DFT results

Cu4SO3 (I-42m); DFT-PBEsol; volume of the conventional unit cell: 194.6 Å³; number of formula units Z: 2
Y3AlPo6 (Cmc21); HSEsol; volume of the conventional unit cell: 1359 Å³; number of atoms in the cell: 40
SrPb4Se2S3 (Immm); DFT-r2SCAN; volume of the conventional unit cell: 561.3 Å³; number of atoms in the cell: 20
SnGe (F-43m); PET-MAD-S 1.6 (machine-learned potential); volume of the conventional unit cell: 232.6 Å³; number of atoms in the cell: 8
SnGe2Si2 (R3m); DFT-PBE; volume of the conventional unit cell (hexagonal axes): 739.7 Å³; number of formula units Z: 6; volume per atom: 24.66 Å³
CoTa2F12·2H2O (P1); r2SCAN+rVV10; volume of the conventional unit cell (42 atoms): 532.6 Å³; volume per atom: 12.68 Å³
BaBiAsB2O7 (R3); DFT-PBEsol; volume of the conventional unit cell (hexagonal axes, 36 atoms): 483.3 Å³
Al2S2IBr (Cm); PET-OMat-S+D3(BJ) (machine-learned potential); volume of the conventional unit cell: 330.9 Å³; number of formula units Z: 2
Sr2Ge3O8 (C2/m); MACE-MPA-0 (machine-learned potential); volume of the conventional unit cell: 342.5 Å³; number of atoms in the cell: 26
antiperovskite Li3OI; DFT-r2SCAN; volume of the conventional unit cell (Z = 1): 70.65 Å³
Na2BiInO4 (P2/m); DFT-r2SCAN; volume of the conventional unit cell (8 atoms): 109.8 Å³
La2Cu2Pb (P4/mbm); DFT-r2SCAN; volume of the conventional unit cell: 247.4 Å³; number of formula units Z: 2; volume per atom: 24.74 Å³
LaAg3Au (Imm2); DFT-HSE06; volume of the conventional unit cell (10 atoms): 221.7 Å³; volume per atom: 22.17 Å³
Ti5Rh4Pd (P4/mmm); PET-MAD-S 1.6 (machine-learned potential); volume of the conventional unit cell: 149.7 Å³; number of formula units Z: 1
Mg2NiAu3Zn10 (Cm); DFT-r2SCAN; volume of the conventional unit cell (Z = 2): 494.8 Å³
NaBP2O7 (Cmce); r2SCAN+rVV10; volume of the conventional unit cell (88 atoms): 1239 Å³; volume per atom: 14.08 Å³
Sn3Ge2Si7 (Cm); PET-OMat-S (machine-learned potential); volume of the conventional unit cell: 582.1 Å³; number of atoms in the cell: 24; volume per atom: 24.26 Å³
Sr2CN2Cl2 (P-3m1); PET-MAD-S 1.6 (machine-learned potential); volume of the conventional unit cell (Z = 1): 164.1 Å³
ZnNiH3 (Pm-3m); MS1; volume of the conventional unit cell: 35.69 Å³; number of formula units Z: 1
AgBa2O3 (Immm); DFT-HSE06; volume of the conventional unit cell: 217.3 Å³; number of formula units Z: 2; volume per atom: 18.11 Å³
UCo2Si2 (C2/m); DFT-r2SCAN; volume of the conventional unit cell (Z = 4): 288.6 Å³
Co2NiSi6 (I4/mmm); revPBE; volume of the conventional unit cell (18 atoms): 237.2 Å³; volume per atom: 13.18 Å³
TiNiCo5 (P4/mmm); EAM (force field) (remark: doubtful: it relaxed to a cell whose proportions differ from the given one's by over 8%); volume of the conventional unit cell: 91.06 Å³; number of formula units Z: 1
Hf2Nb2CrN5 (R3m); DFT-PBEsol; volume of the conventional unit cell (hexagonal axes, 30 atoms): 312.2 Å³; volume per atom: 10.41 Å³
MoFeIrPb (R3m); PET-OMat-S (machine-learned potential); volume of the conventional unit cell (hexagonal axes): 198.0 Å³; number of formula units Z: 3
Sr3(BO3)As (P6_3/mmc); DFT-r2SCAN; volume of the conventional unit cell: 314.1 Å³; number of formula units Z: 2
InZn2 (C2/m); DFT-r2SCAN; volume of the conventional unit cell (6 atoms): 109.4 Å³
SiGe2P4 (Fd-3m); DFT-HSE06; volume of the conventional unit cell: 1024 Å³; number of atoms in the cell: 56
K2IrO4 (C2/m); DFT-r2SCAN; volume of the conventional unit cell (14 atoms): 205.1 Å³
HfZrSnTe6 (P3m1); rev-vdW-DF2; volume of the conventional unit cell: 277.7 Å³; number of formula units Z: 1; volume per atom: 30.86 Å³
La2SnS5 (Pbam); DFT-r2SCAN; volume of the conventional unit cell: 364.6 Å³; number of formula units Z: 2
Mn2TiGa (Fm-3m); DFT-r2SCAN; volume of the conventional unit cell: 227.8 Å³; number of atoms in the cell: 16